Simulation summary

Task: estimate the r2SCAN shifted to the HSE06 gap result for BiF7Pb (P2_1, no. 4).
Answer: zero-frequency electronic refractive index 1.71, electronic contribution to the dielectric constant 2.91, refractive index at 589 nm 1.76, static electronic birefringence 0.031, birefringence at 589 nm 0.040 and V_d 17

Q: What does r2SCAN shifted to the HSE06 gap give for CaAg5F8 (I-4)?
A: The zero-frequency electronic refractive index is 2.07, the electronic contribution to the dielectric constant is 4.30, the refractive index at 589 nm is 1.62, the static electronic birefringence is 0.370, the birefringence at 589 nm is 0.156 and the direct optical absorption onset E_onset at 1 μm⁻¹ is 1.75 eV.

Q: What does r2SCAN+U shifted to the HSE06 gap give for FeLuO6Sr3 (R-3c, no. 167)?
A: The zero-frequency electronic refractive index is 1.96, the electronic contribution to the dielectric constant is 3.86, the refractive index at 589 nm is 2.01, the static electronic birefringence is 0.088, the birefringence at 589 nm is 0.103 and the V_d is 26.

Q: What does r2SCAN+rVV10 shifted to the HSE06 gap give for C19H13BrOS (P-1, no. 2)?
A: The zero-frequency electronic refractive index is 1.97, the electronic contribution to the dielectric constant is 3.88, the refractive index at 589 nm is 2.09, the static electronic birefringence is 0.628, the birefringence at 589 nm is 0.828 and the V_d is 8.4.

Q: What does r2SCAN+rVV10 shifted to the HSE06 gap give for Cs6MgBr8 (Fm-3m)?
A: The zero-frequency electronic refractive index is 1.60, the electronic contribution to the dielectric constant is 2.57, the refractive index at 589 nm is 1.63, the V_d is 37, the direct optical absorption onset E_onset at 1 μm⁻¹ is 5.00 eV and the theoretical absorption onset relative to the band gap is 0.12 eV.

Task: estimate the r2SCAN shifted to the HSE06 gap result for O7RaU2 (I4_1/amd, no. 141).
Answer: zero-frequency electronic refractive index 2.04, electronic contribution to the dielectric constant 4.15, refractive index at 589 nm 2.09, static electronic birefringence 0.256, birefringence at 589 nm 0.274 and V_d 28

Q: What does r2SCAN+rVV10 shifted to the HSE06 gap give for C5H10N2O7P2 (P-1, no. 2)?
A: The zero-frequency electronic refractive index is 1.65, the electronic contribution to the dielectric constant is 2.72, the refractive index at 589 nm is 1.67, the static electronic birefringence is 0.111, the birefringence at 589 nm is 0.119 and the V_d is 55.

Q: What does r2SCAN+rVV10 shifted to the HSE06 gap give for KRbS4W (P2_1/m, no. 11)?
A: The zero-frequency electronic refractive index is 2.21, the electronic contribution to the dielectric constant is 4.89, the refractive index at 589 nm is 2.40, the static electronic birefringence is 0.052, the birefringence at 589 nm is 0.089 and the V_d is 7.0.

Task: estimate the r2SCAN shifted to the HSE06 gap result for GeHO5P (P2_1/c, no. 14).
Answer: zero-frequency electronic refractive index 1.69, electronic contribution to the dielectric constant 2.85, refractive index at 589 nm 1.70, static electronic birefringence 0.033, birefringence at 589 nm 0.033 and V_d 76

Q: What does r2SCAN shifted to the HSE06 gap give for DyErO2S (P3m1, no. 156)?
A: The zero-frequency electronic refractive index is 2.16, the electronic contribution to the dielectric constant is 4.66, the refractive index at 589 nm is 2.21, the static electronic birefringence is 0.001, the birefringence at 589 nm is 0.000 and the V_d is 31.

Q: What does r2SCAN+rVV10 shifted to the HSE06 gap give for CeH2I4Y (P-6m2, no. 187)?
A: The zero-frequency electronic refractive index is 2.07, the electronic contribution to the dielectric constant is 4.30, the refractive index at 589 nm is 2.12, the static electronic birefringence is 0.024, the birefringence at 589 nm is 0.033 and the V_d is 31.

Q: What does r2SCAN+rVV10 shifted to the HSE06 gap give for LaN3O9 (P2_1/c, no. 14)?
A: The zero-frequency electronic refractive index is 1.67, the electronic contribution to the dielectric constant is 2.79, the refractive index at 589 nm is 1.70, the static electronic birefringence is 0.115, the birefringence at 589 nm is 0.122 and the V_d is 38.
Experiment gives LaN3O9 (phase not stated) a refractive index of 1.598 (at 589 nm).

Q: What does r2SCAN+rVV10 shifted to the HSE06 gap give for K2CaZn2Se4 (C2/m)?
A: The zero-frequency electronic refractive index is 2.21, the electronic contribution to the dielectric constant is 4.87, the refractive index at 589 nm is 2.32, the static electronic birefringence is 0.050, the birefringence at 589 nm is 0.055 and the V_d is 13.

Task: estimate the r2SCAN shifted to the HSE06 gap with spin–orbit coupling result for BiCl6Cu2K (R-3, no. 148).
Answer: zero-frequency electronic refractive index 1.98, electronic contribution to the dielectric constant 3.93, refractive index at 589 nm 2.16, static electronic birefringence 0.215, birefringence at 589 nm 0.329 and direct optical absorption onset E_onset at 1 μm⁻¹ 2.72 eV

Q: What does r2SCAN+rVV10 shifted to the HSE06 gap give for Hg3Rb2Te2 (C2/m, no. 12)?
A: The zero-frequency electronic refractive index is 3.28, the electronic contribution to the dielectric constant is 10.8, the refractive index at 589 nm is 3.69, the static electronic birefringence is 0.379, the birefringence at 589 nm is 1.161 and the direct optical absorption onset E_onset at 1 μm⁻¹ is 0.82 eV.

Q: What does r2SCAN+U+rVV10 shifted to the HSE06 gap give for KCoIrCl6 (C2)?
A: The zero-frequency electronic refractive index is 1.84, the electronic contribution to the dielectric constant is 3.39, the refractive index at 589 nm is 1.88, the static electronic birefringence is 0.054, the birefringence at 589 nm is 0.067 and the V_d is 27.